Simulation summary

r2SCAN+rVV10 predicts that CuIn3Sb2Se2 (P-4m2) has a unit-cell volume of 233.4 Å³ and a number of atoms in the cell of 8.
r2SCAN gives Y10RuCd3 (P63/mmc) a unit-cell volume (28 atoms) of 794.1 Å³.
EAM (force field) gives WCu8 (I4/mmm) (remark: doubtful: it relaxed to a cell whose proportions differ from the given one's by over 8%) a unit-cell volume (Z = 2) of 236.1 Å³.
r2SCAN+D3(BJ) predicts that CsRb2NbSe3Te (Cm) has a unit-cell volume (16 atoms) of 618.3 Å³.
HISS predicts that Cd4SeS2Te (Cm) has a unit-cell volume of 451.0 Å³, a number of atoms in the cell of 16 and a volume per atom of 28.19 Å³.
r2SCAN+D3(BJ) gives Mg2WRh3 (P4/mmm) a unit-cell volume of 86.27 Å³, a number of atoms in the cell of 6 and a volume per atom of 14.38 Å³.
r2SCAN+rVV10 predicts that LaFe2SiP (I4mm) has a unit-cell volume (10 atoms) of 156.6 Å³.
r2SCAN+rVV10 gives AlGaZnO4 (Imma) a unit-cell volume of 274.4 Å³, a number of formula units Z of 4 and a volume per atom of 9.799 Å³.
MS-PBEl predicts that Ga3NAs2 (I-4m2) has a unit-cell volume (12 atoms) of 225.2 Å³.
r2SCAN gives Ca2SeTe (R-3m) a unit-cell volume (hexagonal axes) of 351.8 Å³ and a number of formula units Z of 3.
SCAN+rVV10 gives TiVW (I4mm) a unit-cell volume (Z = 2) of 90.19 Å³ and a volume per atom of 15.03 Å³.
vdW-DF-cx gives In2GaAlO6 (Cm) a unit-cell volume of 235.8 Å³ and a number of formula units Z of 2.